With r²SCAN, we obtain for 119Sn Mössbauer spectroscopy of intermetallic Ca2Ni3PdSn4 [P-4m2] a mean isomer shift against CaSnO3 or SnO2 of 1.76 mm/s. Calculations on 119Sn Mössbauer spectroscopy of intermetallic SrRh2Sn4 [Pnma] with r²SCAN yield a mean isomer shift against CaSnO3 or SnO2 of 1.95 mm/s. Calculations on 119Sn Mössbauer spectroscopy of intermetallic MgIn15Sn4 [P4/mmm] with r²SCAN yield a mean isomer shift against CaSnO3 or SnO2 of 2.82 mm/s. With r²SCAN, we obtain for 119Sn Mössbauer spectroscopy of intermetallic Ba7Al4Sn9 [Fmm2] a mean isomer shift against CaSnO3 or SnO2 of 2.03 mm/s. Calculations on the 119Sn Mössbauer spectrum of Mg2PdSn2 [C2/m] with r²SCAN yield a mean isomer shift against CaSnO3 or SnO2 of 1.99 mm/s. With r²SCAN, we obtain for 119Sn Mössbauer spectroscopy of intermetallic Y2Ir4InSn3 [P-4m2] a mean isomer shift against CaSnO3 or SnO2 of 1.44 mm/s. Calculations on 119Sn Mössbauer spectroscopy of intermetallic LaSn4 [Imma] with r²SCAN yield a mean isomer shift against CaSnO3 or SnO2 of 2.47 mm/s. With r²SCAN, we obtain for 119Sn Mössbauer spectroscopy of intermetallic Nd3Ag4Sn4 [Immm] a mean isomer shift against CaSnO3 or SnO2 of 1.77 mm/s.